Calculated properties

tetragonal Rh₄MgCa₃N₄ (No. 121) was studied in DFT-PBEsol, where its speed of sound (shear waves, polycrystal) equals 3.073 km s⁻¹ and its θD^el equals 415.3 K.
orthorhombic Pb₃Pt₄Ti₄Si (No. 38) was studied in DFT-PBEsol, where its speed of sound (shear waves, polycrystal) equals 2.136 km s⁻¹ and its θD^el equals 265.5 K.
Zr2VMo2Ir (Cmcm) was studied in PET-OMAD-S (machine-learned potential), where its speed of sound (shear waves, polycrystal) equals 2.394 km s⁻¹ and its θD^el equals 313.0 K.
monoclinic Al₂Ti₈C₃NO₂ (No. 8) was studied in MACE-MPA-0 (machine-learned potential), where its speed of sound (shear waves, polycrystal) equals 4.383 km s⁻¹ and its θD^el equals 637.1 K.